r²SCAN gives LaNi4B (P6/mmm) (element: H) a mean binding energy of the H atoms taken up on filling of 0.37 eV.